r2SCAN+rVV10 run on Al2Ir2Mg (space group #139) finished: magnetic moment = 0.00 μB/formula unit
DFT (r2SCAN) run on CdCuRa2 (space group #63) finished: magnetic moment = 0.00 μB/formula unit
r2SCAN+rVV10 run on lithium permanganate (space group #63) finished: magnetic moment = 0.00 μB/formula unit
DFT (r2SCAN) run on NiMg3O4 (space group #221) finished: magnetic moment = 0.00 μB/formula unit
MS0 run on Co4Mn2SiGe (space group #123) finished: magnetic moment = 10.0 μB/formula unit
WC run on FeCoAs (space group #216) finished: magnetic moment = 1.17 μB/formula unit
r2SCAN+rVV10 run on Se8S (space group #5) finished: magnetic moment = 0.00 μB/formula unit
DFT (r2SCAN) run on ThBiN (space group #129) finished: magnetic moment = 0.00 μB/formula unit